- V<sub>3</sub>In<sub>2</sub>Sn<sub>5</sub> (space group No. 2): DFT (r2SCAN) magnetic moment 0.00 μB per atom